HfCu4Zn4 in I4/mmm, (100) surface, 12.6 Å film
functional: vdW-DF2
remark: doubtful: it includes the strain energy of another functional's geometry
surface energy: 0.78 J/m2

ordered Ta0.5Nb0.5Mo7 in Cmmm
functional: r²SCAN
Fermi-level density of states: 0.48 per eV per atom

Y4CS in P2/m, neutral sulfur vacancy (V_S), S-rich
functional: r²SCAN
E_f (unrelaxed): 5.08 eV
change in net magnetic moment: 0.0 μ_B

Fm-3m LaTe(100) on Pm-3m Rb3AuO(110)
functional: r²SCAN+rVV10
remark: this method failed a lab check: work of separation
ideal work of separation (W_sep): 0.91 J/m2